Calculated properties

DFT (r2SCAN) gives MoCrCoIr (Pmmm) a ΔH_f of -0.02 eV atom⁻¹. DFT (r2SCAN) predicts that Ni5Pt6Zn (No. 71) has a ΔH_f of -0.21 eV atom⁻¹. r2SCAN+rVV10 predicts that Li2ReCl6 (R-3) has a ΔH_f of -1.48 eV atom⁻¹. DFT (r2SCAN) gives InVMoF6 (No. 46) a ΔH_f of -2.58 eV atom⁻¹. r2SCAN+U gives CeBiO2Cl2 (No. 99) a ΔH_f of -2.48 eV atom⁻¹. DFT (r2SCAN) predicts that BaSr2Ag9 (No. 166) has a ΔH_f of -0.20 eV atom⁻¹. DFT (PBEsol) gives Na2MgGeTe4 (I-4) a ΔH_f of -0.53 eV atom⁻¹. DFT (PBEsol) predicts that WAsBr (No. 62) has a ΔH_f of -0.10 eV atom⁻¹. DFT (r2SCAN) gives TaSiN3 (No. 7) a ΔH_f of -1.23 eV atom⁻¹. hybrid DFT (HSE06) gives Au3Cr7O12 (No. 193) a ΔH_f of -1.83 eV atom⁻¹. DFT (PBEsol) gives Fe7Mn (No. 47) a ΔH_f of 0.03 eV atom⁻¹. PET-MAD-S 1.6 (machine-learned potential) gives ZrSi5C6 (No. 115) a ΔH_f of -0.22 eV atom⁻¹. PET-MAD-S 1.6 (machine-learned potential) predicts that LiLaS2 (No. 160) has a ΔH_f of -2.03 eV atom⁻¹. RPA@PBEsol gives Sn3Ni2 (P-3m1) (remark: doubtful: it includes the strain energy of another functional's geometry) a ΔH_f of -0.08 eV atom⁻¹. r2SCAN+rVV10 predicts that Cu2CdSiS4 (No. 121) has a ΔH_f of -0.65 eV atom⁻¹. DFT (r2SCAN) predicts that Y3CSe2 (No. 71) has a ΔH_f of -1.60 eV atom⁻¹. r2SCAN+U predicts that V6O11F (No. 1) has a ΔH_f of -2.53 eV atom⁻¹. DFT (r2SCAN) gives ZrPd8 (I4/mmm) a ΔH_f of -0.44 eV atom⁻¹. DFT (r2SCAN) gives K3HF2 (No. 71) a ΔH_f of -2.04 eV atom⁻¹. DFT (r2SCAN) predicts that MgIrIn2 (Cmcm) has a ΔH_f of -0.32 eV atom⁻¹. DFT (r2SCAN) gives CePdTl (P-62m) a ΔH_f of -0.69 eV atom⁻¹. r2SCAN+rVV10 gives RbLiTeCl6 (No. 149) a ΔH_f of -1.43 eV atom⁻¹. DFT (r2SCAN) gives GaPO4 (Cmmm) a ΔH_f of -1.96 eV atom⁻¹. In experiments on GaPO4 (trigonal, P3121), the formation enthalpy is -1413 kJ/mol. r2SCAN+U gives BaYNiO4 (No. 63) a ΔH_f of -2.65 eV atom⁻¹. DFT (PBEsol) gives BaCaBiTaO6 (R3) a ΔH_f of -2.60 eV atom⁻¹. DFT (r2SCAN) predicts that HfTiRh2 (No. 123) has a ΔH_f of -0.83 eV atom⁻¹. DFT (r2SCAN) gives LaSiP (No. 63) a ΔH_f of -1.12 eV atom⁻¹. PBE0 gives BaSrYAlO5 (No. 46) a ΔH_f of -3.17 eV atom⁻¹. DFT (r2SCAN) gives BaNb2V2O11 (No. 166) a ΔH_f of -2.89 eV atom⁻¹. MACE-MPA-0 (machine-learned potential) gives Ba2CaZnO4 (No. 65) a ΔH_f of -2.18 eV atom⁻¹. DFT (r2SCAN) gives Ca5In2Sn (No. 140) a ΔH_f of -0.55 eV atom⁻¹. DFT (r2SCAN) predicts that Sc3Ni2Al (No. 227) has a ΔH_f of -0.50 eV atom⁻¹.